We ran hybrid DFT (HSE06) on substitutional Ni on the Zr site in N2O3Zr3 [Cmcm] (Wyck. 4c, x/a = 0, y/b = 0.19, z/c = 0.25) (remark: further charges may be stable) and found that its (+1/−1) thermodynamic transition level above the valence band edge is 0.56 eV, its (+1/−1) thermodynamic transition level below the conduction band edge is 3.52 eV, its (−1/−2) thermodynamic transition level above the valence band edge is 1.16 eV, its (−1/−2) thermodynamic transition level below the conduction band edge is 2.92 eV, its (−2/−3) thermodynamic transition level above the valence band edge is 4.07 eV and its (−2/−3) thermodynamic transition level below the conduction band edge is 0.01 eV. When substitutional As on the Se site in CdI2-type Se2Sn is calculated with r²SCAN+rVV10 with HSE06 band edges, the (+3/+1) thermodynamic transition level above the valence band edge is 0.75 eV, the (+3/+1) thermodynamic transition level below the conduction band edge is 0.55 eV, the (+1/−1) thermodynamic transition level above the valence band edge is 0.81 eV and the (+1/−1) thermodynamic transition level below the conduction band edge is 0.50 eV. We ran DFT (r2SCAN) on a vacancy of Ga next to interstitial H in InGaZnO4 [P2/m] (an ordered alloy) (remark: the host may rearrange around v_Ga–H_i(+1)) and found that its (+1/−2) thermodynamic transition level above the valence band edge is 0.29 eV. When K at an interstitial site next to substitutional Al on the Si site in low quartz (O2Si) is calculated with PBE0, the (+1/0) thermodynamic transition level above the valence band edge is 0.94 eV.